With PBEsol+DMFT, we obtain for ZrNi2Si2 [I4/mmm] (+4.5% shear strain between [100] and [001]) a linear specific heat coefficient γ of 6.510 mJ/(mol K²).

With PBEsol+DMFT, we obtain for the (100) surface of TaMoSi [Pnma] (3.4 Å film) a linear specific heat coefficient γ of 5.031 mJ/(mol K²).

Calculations on Ti₆HfNb₂In₃ [Cmmm] with PBEsol+DMFT yield a linear specific heat coefficient γ of 41.53 mJ/(mol K²).

Calculations on AgNi3Al4 [Cmmm] with PBEsol+DMFT yield a linear specific heat coefficient γ of 6.976 mJ/(mol K²).

Calculations on TaNb₂HfC₄ [P3m1] with PBEsol+DMFT yield a linear specific heat coefficient γ of 9.816 mJ/(mol K²).

With PBEsol+DMFT, we obtain for Ta₂V₃N₅ [P-6m2] a linear specific heat coefficient γ of 1.91 mJ/(mol K²).

With PBEsol+DMFT, we obtain for SrRuTeO₆ [P-31m] a linear specific heat coefficient γ of 22.059 mJ/(mol K²).

With PBEsol+DMFT, we obtain for RuS₂ (ruthenium disulphide) [P4₂/mnm] a linear specific heat coefficient γ of 3.024 mJ/(mol K²).

With PBEsol+DMFT, we obtain for CoPt3Ni3 [Cm] a linear specific heat coefficient γ of 99.40 mJ/(mol K²).

Calculations on Sc₂TiTe₄ [Cmmm] (using the Sc₂HfTe₄ cell parameters) with PBEsol+DMFT yield a linear specific heat coefficient γ of 36.477 mJ/(mol K²).

Calculations on Cs2MoI3Br3 [P3m1] (1 + 1 superlattice) with PBEsol+DMFT yield a linear specific heat coefficient γ of 109.26 mJ/(mol K²).

With PBEsol+DMFT, we obtain for WNi₂ [Cmcm] a linear specific heat coefficient γ of 6.432 mJ/(mol K²).